Computed values

Cs2LiGaAs2 (Ibam) by HSE06 => calculated least direct gap 1.85 eV, calculated band gap with spin-orbit coupling 1.74 eV
Ba4Ga2Te2S5 (P4/mbm) by HSE06 => calculated least direct gap 2.94 eV, calculated band gap with spin-orbit coupling 2.74 eV, calculated least direct gap with spin-orbit coupling 2.74 eV
NaPbCuF6 (P312) by HSE06 => calculated least direct gap 2.44 eV, calculated band gap with spin-orbit coupling 2.27 eV
MgIn2N2 (R-3m) by HSE06 => calculated least direct gap 1.12 eV
LiTlNiF6 (P4_2nm) by HSE06 => calculated least direct gap 3.83 eV, calculated band gap with spin-orbit coupling 3.80 eV
LiCo2F6 (P4_2nm) by HSE06 => calculated least direct gap 1.97 eV
Ba2CoTaO6 (Immm) by HSE06 => calculated least direct gap 2.45 eV, calculated band gap with spin-orbit coupling 2.40 eV
CsLi2BS3 (Pnma) by HSE06 => calculated least direct gap 4.23 eV, calculated band gap with spin-orbit coupling 4.15 eV
InGaO3 (R3c) by HSE06 => calculated least direct gap 3.48 eV, calculated band gap with spin-orbit coupling 3.41 eV [expt.: InGaO3 (β-Ga2O3 type, C2/m): band gap 3.3 eV (approximate)]
ordered AuSbTe0.5Se0.5 (Cc) by r2SCAN+rVV10 => calculated least direct gap 0.59 eV
Cs2NaSb (P6_3/mmc) by HSE06+D3 => calculated least direct gap 1.22 eV, calculated band gap with spin-orbit coupling 1.03 eV, density 4.09 g/cm³, energy above competing phases 14 meV/atom
CsCaTmBr6 (P312) by HSE06 (remark: 4f levels left out) => calculated least direct gap 6.10 eV
SrCaSn (Pnma) by HSE06 => calculated least direct gap 0.67 eV, calculated band gap with spin-orbit coupling 0.63 eV
orthorhombic PdSe2 by HSE06 => calculated least direct gap 1.24 eV, calculated band gap with spin-orbit coupling 0.56 eV, calculated least direct gap with spin-orbit coupling 1.24 eV [expt.: band gap 0.4 eV (distorted pyrite-type orthorhombic)]
Y2Ag2NpS6 (C2/m) by HSE06 => calculated least direct gap 2.34 eV
LiSrSbS3 (P2_1/c) by HSE06 => calculated least direct gap 2.51 eV, calculated band gap with spin-orbit coupling 2.45 eV, calculated least direct gap with spin-orbit coupling 2.48 eV